First-principles data

r2SCAN+rVV10 gives a Fm-3m SrS(100)/Cmcm InPO4(112) stack a work of separation (WoS) of 0.66 J/m², a shortest interatomic distance across the interface of 2.46 Å and an interface dipole potential step ΔV of -2.22 eV.
r²SCAN gives HoGa3 (P63/mmc) a real dielectric function ε1(633 nm) of -14 and an absorptive part ε2 of the complex permittivity for 633 nm light of 33.